DFT results

| Crystal | Symmetry | Method | Total spin moment [μB per formula unit] |
|---|---|---|---|
| Co3Zn | Pm-3m | r2SCAN | 5.26 |